DFT results

Task: estimate the HSE06 hybrid DFT result for Mg2Ge3O8 [C2/m].
Answer: volume of the conventional unit cell (26 atoms) 268.3 Å³

Task: estimate the r²SCANh result for CsRb2Cr3Se6 [Cm].
Answer: volume of the conventional unit cell (Z = 2) 608.8 Å³ and volume per atom 25.37 Å³

Q: What does SevenNet-0 (machine-learned potential) give for fluorite-type cobalt disilicide?
A: The volume of the conventional unit cell (12 atoms) is 154.2 Å³.

Task: estimate the PET-OMAD-S (machine-learned potential) result for Ti3Mo4 [C2/m].
Answer: volume of the conventional unit cell (14 atoms) 216.0 Å³ and volume per atom 15.43 Å³

Task: estimate the PET-OMat-S (machine-learned potential) result for CoCu [Pmmn].
Answer: volume of the conventional unit cell 45.34 Å³ and number of atoms in the cell 4

Q: What does r2SCAN meta-GGA give for CsZnBiBr6 [P-31c]?
A: The volume of the conventional unit cell is 718.9 Å³ and the number of formula units Z is 2.

Q: What does HSE06 hybrid DFT give for LaW2SiGeC [P4mm]?
A: The volume of the conventional unit cell (6 atoms) is 98.92 Å³.

Task: estimate the HSE06 hybrid DFT result for tribarium silicate (Ba3SiO5) [I4/mcm].
Answer: volume of the conventional unit cell (36 atoms) 599.8 Å³ and volume per atom 16.66 Å³

Task: estimate the GFN1-xTB (tight binding) result for In4AlGa3N7P [Pm].
Answer: volume of the conventional unit cell (Z = 1) 254.5 Å³

Task: estimate the CHGNet 0.3.0 (machine-learned potential) result for Mo [Im-3m].
Answer: volume of the conventional unit cell 31.82 Å³ and number of atoms in the cell 2

Q: What does GGA-PBE give for Ga2Al2As3Sb [R3m]?
A: The volume of the conventional unit cell (hexagonal axes) is 607.2 Å³ and the number of atoms in the cell is 24.

Q: What does SevenNet-0 (machine-learned potential) give for Mg8La [I4/mmm] (remark: doubtful: it relaxed to a cell whose proportions differ from the given one's by over 8%)?
A: The volume of the conventional unit cell (18 atoms) is 452.8 Å³.